DFT results

GGA-PBE run on ZrSnSi2O8 (space group P1) finished: unit-cell volume = 229.5 Å³, number of atoms in the cell = 12